First-principles data

- Al2C in P-3m1, trigonal: HSE06 cell volume V (6 atoms) 91.47 Å³, volume per atom 15.25 Å³
- orthorhombic CaTiO3 in Pnma: r²SCAN+rVV10 unit cell volume (Z = 4) 221.2 Å³
- Ca4RuIrRh2N4 in Fmmm, orthorhombic: HSE06 unit cell volume (48 atoms) 758.9 Å³
- Ba2Pt3CuSn4 in P-4m2, tetragonal: r2SCAN cell volume V (Z = 1) 240.9 Å³
- Ti4GaSi in I422, tetragonal: WC unit cell volume (Z = 2) 188.2 Å³
- TlPbBr3 in R3c, rhombohedral: BEEF-vdW unit cell volume (hexagonal axes, 30 atoms) 1239 Å³, volume per atom 41.29 Å³
- UPd2Si2 in I4/mmm, tetragonal: LDA cell volume (Z = 2) 160.5 Å³, volume per atom 16.05 Å³
- BaSe2O in P-42_1m, tetragonal: r2SCAN unit-cell volume (Z = 2) 210.3 Å³
- TaW in Cmme, orthorhombic: PET-OMat-S (machine-learned potential) unit cell volume 136.9 Å³, number of atoms in the cell 8
- 2H-SiGe: rSCAN conventional cell volume 85.55 Å³, number of formula units Z 2
- ZnGa4P4S in R3m, rhombohedral: PBEsol conventional cell volume (hexagonal axes) 599.4 Å³, number of atoms in the cell 30, volume per atom 19.98 Å³
- PdRh2Ga3 in P4/mmm, tetragonal: LDA volume of the conventional unit cell (Z = 1) 80.85 Å³, volume per atom 13.47 Å³